Simulation summary

Formula & Space group & System & Functional & Remark & Result \\
\hline
Fe2Ti4N3 & P4/mmm & - & PBEsol & - & volume 10.2 Å³ per atom \\
BaAu3Cd2 & Cmcm & - & r2SCAN, with independent particles & - & film's extinction coefficient k at 193 nm 1.28; film's refractive index n at 193 nm 0.98 \\
Pt5Ag6 & C2/m & - & r2SCAN & - & volume 16.2 Å³ per atom \\
Mg3ZnAl3Ge2 & P-62m & - & r2SCAN & metallic, and in good metals electrons carry most of the heat & electronic thermal conductivity by Wiedemann Franz at 300 K 31 W/(m K); bulk over shear modulus 1.96; longitudinal sound speed 5.67 km/s; transverse sound speed 3.13 km/s; mean sound speed 3.49 km/s; Debye temperature 397 K; minimum lattice thermal conductivity 0.97 W/(m K) \\
VTe3 & P2_1/m & - & r2SCAN+rVV10 & - & net magnetic moment 0.00 μB per atom \\
double perovskite Ba2ScSbO6 & - & V_Sc, growth conditions most conducive to defect formation & r2SCAN with HSE06 band edges & further charges may be stable & formation energy with Fermi level in mid gap 0.15 eV \\
chalcopyrite CuBS2 & - & - & HSE06 & - & electronic permittivity 6.88; refractive index 2.62; birefringence 0.039; reflectance below the gap 0.201; electronic polarisability 8.89 Å³ per formula unit \\
β-Si3N4 & - & C_Si-O_i & HSE06 & C_Si–O_i can rearrange into a lower defect; the host may rearrange around O_i(-2) & binding energy (positive if they attract) (Fermi level at mid-gap) 1.15 eV \\
Y2ScSb3 & C2/m & 121Sb Mössbauer effect & r2SCAN+rVV10 & - & mean isomer shift against InSb 1.39 mm/s \\
YScAlN3 & P3m1 & - & LAK & - & mean electron effective mass 0.34 electron masses \\
VSi2C3 & P3m1 & - & r2SCAN & - & density of states within about 0.2 eV of the Fermi level 0.205 states/eV per atom; spin polarisation near the Fermi level 61.87 %; largest spin moment on one atom 0.767 μB \\
Zr3Fe2Si3 & Cmcm & (001) face, top layer Zr, then Fe and, on the other side, top layer ZrSi, then Zr & r2SCAN & - & mean surface energy 2.19 J/m²; mean tensile surface stress averaged over directions 1.1 N/m \\
Na2Ni(CN)4·3H2O & P-1 & - & r2SCAN+rVV10 & - & elastic constant (C24) -4.3 GPa; elastic constant (C25) -0.6 GPa; elastic constant (C26) 4.8 GPa; elastic constant (C34) -0.7 GPa; elastic constant (C35) 1.3 GPa; elastic constant (C36) 0.4 GPa \\
InGeSb2 & R-3m & - & HISS & - & lowest optical phonon at the zone centre (negative if imaginary) 72.94 cm⁻¹ \\
Ca2Fe2Si2C & C2/m & (100) surface, ending in Ca over C and, on the other side, ending in Si over Fe & r2SCAN & - & mean surface energy 1.56 J/m²; mean tensile surface stress averaged over directions 0.2 N/m \\
HfZrS6 & Pm & - & r2SCAN+rVV10 & - & nearest neighbours (S–S) 2.07 Å; nearest neighbours (Hf–S) 2.58 Å; nearest neighbours (Zr–S) 2.61 Å \\
CdMnCl6 & R-3m & - & r2SCAN+U+rVV10 & - & electron mass (in the ab plane) 5.1 m_e; electron mass (along c) 27 m_e \\
Ti4W2Al3C3 & C2/c & - & r2SCAN & - & computed band gap with spin-orbit coupling 0.00 eV \\
a-O0.6667Ge0.3333 & - & Sb_Ge, site-averaged & HSE06 & this method failed its lab check; a learned potential made the glass & transition level above valence band (+1/0) 3.26 eV; transition level below conduction band (+1/0) 1.96 eV; transition level above valence band (0/-1) 3.16 eV; transition level below conduction band (0/-1) 2.07 eV; transition level above valence band (+1/-1) 3.21 eV; transition level below conduction band (+1/-1) 2.01 eV \\
TaVCu6Zn4 & I4/mmm & - & BLYP & - & density of states within about 0.4 eV of the Fermi level 0.503 states/eV per atom \\
Sc3MnIr4 & P4/mmm & - & r2SCAN & - & shear modulus 86.3 GPa; Young's modulus 224 GPa; Poisson ratio 0.30; density 12.5 g/cm³; hydrostatic bulk modulus 186 GPa; universal anisotropy index 0.20 \\
Tl5I3Br2 & C2/m & - & r2SCAN+rVV10 & - & mean Bader basin volume (Tl) 33.3 Å³; mean Bader basin volume (I) 49.5 Å³; mean Bader basin volume (Br) 39.0 Å³ \\
V2OH2F2 & C2/c & - & HISS & - & net magnetic moment 0.57 μB per atom \\
Y5As4S & Immm & - & r2SCAN with the coupling to phonons & - & Sommerfeld coefficient γ in r2SCAN, with any correction for spin-orbit coupling 4.97 mJ/(mol K²) \\
GaAlPSb & Cm & (010) face, 8.2-Å-thick slab & HISS & - & surface electron affinity 3.60 eV \\
InAs1−xPx (x = 0.625)–HgxCd1−xSe (x = 0.5) heterointerface, (110) orientation, at the in-plane lattice constant of GaSb & - & - & HSE06 with spin–orbit coupling & this method failed a lab check: barrier for electrons & electron barrier from the first layer into the second -0.307 eV \\
K8Sr4Hg4BiSb3As4 & Pm & - & HSE06 with spin-orbit coupling & - & share of the conduction edge's spins on one axis in HSE06 99 %; spin splitting at the conduction edge in HSE06 74 meV; band gap with spin-orbit coupling in HSE06 0.28 eV; spin splitting at the valence edge in HSE06 69 meV; Rashba coefficient of the valence edge in HSE06 2.29 eV Å; linear coefficient of the conduction edge's spin splitting in HSE06 2.50 eV Å \\
(NSeS)(NS2)7(AsF6)8 & Cm & - & HSE06 & - & computed band gap 2.93 eV \\
CaScPt2Zn & I-4m2 & - & r2SCAN & - & electrons per atom (filled shells, Sc 3d) 1.9; band centre from the Fermi level (filled shells, Sc 3d) -2.67 eV; electrons per atom (filled shells, Pt 5d) 9.2; band centre from the Fermi level (filled shells, Pt 5d) -3.48 eV; electrons per atom (filled shells, Zn 3d) 10; band centre from the Fermi level (filled shells, Zn 3d) -7.29 eV \\
Er3CuSnS7 & P6_3 & - & r2SCAN with HSE06 band edges & - & p type limit above valence band 0.43 eV; n type limit below conduction band 0.83 eV \\
hexagonal BaTiO3 & P6_3/mmc & (10-12) face, top layer 2 O, then Ba3O3 (out of Ba4O4), Ti and O and, on the other side, top layer 2 O, then BaO (out of Ba4O4), Ti and O & r2SCAN & - & mean surface energy 1.18 J/m²; filled surface states above valence top 0.44 eV; mean tensile surface stress averaged over directions 0.1 N/m \\
Rb3Sc3CrSe8 & R-3m & - & r2SCAN with spin–orbit coupling & - & magnetic anisotropy constant -0.024 MJ/m³; magnetic anisotropy energy -0.063 meV per magnetic atom; spin magnetisation 0.07 T \\